HSE06 run on Mo2SeS3 (P3m1, No. 156), XPS Se 3d5/2 signal finished: binding energy from the valence band top = 53.33 eV
HSE06 run on Ca2PO3N (Pnma, No. 62), XPS P 2p3/2 signal finished: binding energy from the valence band top = 130.55 eV
r²SCAN run on CsH2PO2 (Pnma), P 2p core level, reference: CoP, in space group 62 finished: binding energy from the valence band top = 130.16 eV, binding energy shift = 0.66 eV, initial state part of the shift = -2.38 eV, screening part of the shift = 3.04 eV
r2SCAN+U run on MnPO4 (Pnma, No. 62), XPS O 1s signal finished: binding energy from the valence band top = 529.42 eV